Simulation summary

| formula | space group | system | functional | remark | result | measured |
|---|---|---|---|---|---|---|
| SiS2 | - | isolated sheet, bilayer, 0° twist, S over deeper-lying S | PBEsol+D3(BJ) | - | interlayer binding energy of the bilayer 0.513 J/m² | - |
| tetragonal Zr5NiSb9 | P4/n, tetragonal | - | r2SCAN | metallic, and in good metals electrons carry most of the heat | K/μ 1.75; longitudinal sound velocity 4.70 km/s; sound velocity vT (shear mode) 2.68 km/s; Debye sound velocity vD 2.98 km/s; ΘD 311 K; minimum lattice thermal conductivity 0.69 W/mK | - |
| monoclinic Fe(BF4)F | C2/c, monoclinic | - | r2SCAN+U | - | ΔHf -2.85 eV atom⁻¹ | - |
| monoclinic MgP4 | P21/c, monoclinic | at a pressure of 10 GPa | M06-HF | - | calculated direct gap Eg,dir 4.894 eV | - |
| trigonal InAl5SbAs5 | P3m1, trigonal | - | LDA | - | calculated VBM–CBM gap 0.46 eV | - |
| monoclinic ZrO2 | - | diffusion of interstitial fluorine, 1- charge state | RPA+ on HSE06's orbitals | The lowest form's or the saddle's largest moves, in the smaller cell and then in HSE06, add up to over 0.8 Å, so HSE06's value is less sure; this method missed its lab check | (1 0 0) in-plane migration barrier 1.50 eV | - |
| Mg2Ag5Al3 | C2/m | - | r2SCAN | - | bare plasma frequency ωpl 6.03 eV; rms electron group velocity at EF 9.94 ×10⁵ m/s; product of electrical resistivity ρ and carrier mean free path λ 14.2 ×10⁻¹⁶ Ω m²; minimum unscreened plasma frequency 5.26 eV; plasma frequency along the direction where it is highest 6.75 eV; resistivity × MFP along the best axis 11.7 ×10⁻¹⁶ Ω m² | - |
| Bi5O2S5 | C2/m | - | r2SCAN | - | unscreened Drude plasma frequency ħω_p 1.78 eV; smallest principal value of unscreened ħω_p 1.48 eV; lowest plasmon energy 17.94 eV; αs (opaque sample) 63 %; light transmittance τv of a 10 nm layer 34 %; width of the energy range where the principal components of Re ε differ in sign 0.00 eV | - |
| zinc blende InAs | - | geometry optimized at the r²SCAN+rVV10 level | HISS | - | calculated Eg (direct) 0.74 eV | band gap = 0.35 eV (bulk) |
| monoclinic La2YB10O19 | C2, monoclinic | - | r2SCAN | - | shortest B–O bond length 1.33 Å; shortest La–O bond length 2.33 Å; shortest Y–O bond length 2.33 Å | - |
| SrCaMgP2 | Cmc21 | at 300 K | r2SCAN+rVV10 | - | phononic part of the thermal conductivity 3.5 W/mK; lattice thermal conductivity κ_pure of isotopically pure material 3.5 W/mK; lattice thermal conductivity at a grain size of 100 nm 2.4 W/mK; lattice contribution to the thermal diffusivity 2.3 mm²/s; isochoric heat capacity per unit volume 1.54 MJ/(m³ K); heat-capacity-weighted anharmonic linewidth-to-frequency ratio in percent 1.6 | - |
| rhombohedral RbErS2 | R-3m, rhombohedral | - | r2SCAN+rVV10 | - | ΔHf -2.18 eV atom⁻¹ | - |
| tetragonal ordered Cs0.5Li0.5Te | I-42d, tetragonal | - | r2SCAN+rVV10 | - | absorption cross section per unit volume of a small sphere in water from 400 to 700 nm 8.6 μm²/μm³; absorption cross section per unit volume of a small sphere in water from 700 to 1350 nm 26 μm²/μm³ | - |
| hexagonal Ti3Ni2Au3 | P-62m, hexagonal | - | r2SCAN | - | D(E) averaged from about 0.2 eV below to about 0.2 eV above EF 0.659 states/eV per atom | - |
| triclinic CuAs2O6 | P-1, triclinic | - | HSE06+D3 | - | a-axis length 4.681 Å; lattice parameter b 5.106 Å; c lattice constant 5.422 Å; volumetric mass density 4.040 g cm⁻³; average nearest-neighbor distance ⟨dNN⟩ 1.729 Å; minimum first-shell coordination distance d_min of Cu 1.891 Å | - |
| tetragonal AgZnPO4 | I-4, tetragonal | - | PBEsol+U | - | calculated VBM–CBM gap 1.81 eV | - |
| Mg14AlCrO16 | Pmmm | - | r2SCAN+U | - | shortest Al–O bond length 1.82 Å; shortest Mg–O bond length 1.97 Å; shortest Cr–O bond length 2.09 Å | - |
| C6H12Li2O12S2 | P-1 | - | r2SCAN+rVV10 | - | centroid of the Li-projected phonon DOS 345 cm^-1; centroid of the H-projected phonon DOS 1688 cm^-1; centroid of the C-projected phonon DOS 887 cm^-1; centroid of the O-projected phonon DOS 464 cm^-1; centroid of the S-projected phonon DOS 656 cm^-1 | - |
| orthorhombic VPd3 | Pmmn, orthorhombic | - | r2SCAN | - | shortest V–Pd bond length 2.69 Å; shortest Pd–Pd distance 2.72 Å | - |
| monoclinic Ag3TcI2Cl6 | C2/m, monoclinic | - | r2SCAN+rVV10 | - | magnitude of ms(Tc) with SOC 1.84 Bohr magnetons; net spin magnetisation including spin-orbit coupling 2.07 μB per formula unit | - |
| orthorhombic SmCoSi2 | Cmcm, orthorhombic | - | r2SCAN | - | L* 70; redness (a*) 0.00; CIELAB b* 1; CIELAB chroma C* 1 | - |
| monoclinic RaTi5O11 | P21/c, monoclinic | - | r2SCANh, of the electrons alone, at long wavelengths | - | optical anisotropy Δn 0.065; refractive index 2.253 | - |
| orthorhombic BaY2TiN4 | Cmcm, orthorhombic | - | r2SCAN shifted to the HSE06 gap | - | refractive index at 589 nm for light polarized along a 2.77; refractive index along the b axis at 589 nm 2.76; nc(589 nm) 2.86 | - |
| tetragonal Co2Sc2O7 | I41/a, tetragonal | - | r2SCAN+U | - | K/μ 2.07; longitudinal sound velocity 8.69 km/s; sound velocity vT (shear mode) 4.70 km/s; Debye sound velocity vD 5.25 km/s; ΘD 733 K; minimum lattice thermal conductivity 2.2 W/mK | - |